Computed values

## ScZr2Ni (Cmcm)
DFT-r2SCAN results
volume: 20 Å³/atom